According to HISS, tetragonal Bi2 Cd1 Sn1 (space group I-42d, No. 122) has a cell volume (Z = 4) of 597.7 Å³.

At the HSE level, tetragonal Br1 Hg1 Rb1 (space group P4/nmm, No. 129) shows a volume of the conventional unit cell (Z = 2) of 337.6 Å³ and a volume per atom of 56.27 Å³.

According to r²SCAN, cubic Cs1 N2 W1 (space group Fd-3m, No. 227) has a volume of the unit cell of 663.4 Å³ and a number of formula units Z of 8.

At the PBE0 level, orthorhombic sodium fluoroborate shows a conventional cell volume (Z = 4) of 295.7 Å³ and a volume per atom of 12.32 Å³.

At the PET-MAD-S 1.6 (machine-learned potential) level, trigonal C1 N2 Zr3 (space group P-3m1, No. 164) shows a volume of the conventional unit cell of 74.89 Å³ and a number of formula units Z of 1.

According to r²SCAN+U, orthorhombic Ni4 O6 Ti1 (space group Fddd, No. 70) has a volume of the conventional unit cell of 869.4 Å³ and a number of formula units Z of 8.

At the SevenNet-0 (machine-learned potential) level, rhombohedral Ga1 In1 O6 Sn2 (space group R3, No. 146) shows a volume of the unit cell (hexagonal axes) of 392.0 Å³ and a number of atoms in the cell of 30.

According to BEEF-vdW, tetragonal C3 Ge1 Si4 (space group I-42m, No. 121) has a cell volume of 204.0 Å³, a number of atoms in the cell of 16 and a volume per atom of 12.75 Å³.

According to PET-OMat-S (machine-learned potential), monoclinic As1 La8 N1 P2 S3 (space group C2/m, No. 12) has a unit cell volume of 827.3 Å³, a number of atoms in the cell of 30 and a volume per atom of 27.58 Å³.

According to rev-vdW-DF2, rhombohedral Cl1 Ge1 P1 Yb1 (space group R3m, No. 160) has a volume of the unit cell (hexagonal axes, 12 atoms) of 286.3 Å³.

According to r²SCAN+SOC, trigonal As2 Li3 Lu1 (space group P-3m1, No. 164) has a unit cell volume of 100.6 Å³, a number of formula units Z of 1 and a volume per atom of 16.77 Å³.

According to r²SCAN+rVV10, rhombohedral In1 Lu3 Na4 P8 S24 (space group R3, No. 146) has a unit-cell volume (hexagonal axes) of 2708 Å³ and a number of formula units Z of 3.

According to r²SCAN, monoclinic Cl5 Cu1 Li4 (space group C2/m, No. 12) has a unit cell volume of 359.2 Å³ and a number of formula units Z of 2.

At the r²SCAN level, orthorhombic Ga1 In3 La8 (space group Cmc2_1, No. 36) shows a unit-cell volume of 1547 Å³ and a number of formula units Z of 4.

According to PET-MAD-S 1.6 (machine-learned potential), Ge2Si5C (space group P3m1) has a conventional cell volume (Z = 1) of 144.9 Å³.

According to SevenNet-l3i5 (machine-learned potential), hexagonal Co1 Ru2 (space group P6_3/mmc, No. 194) has a unit cell volume (6 atoms) of 76.32 Å³.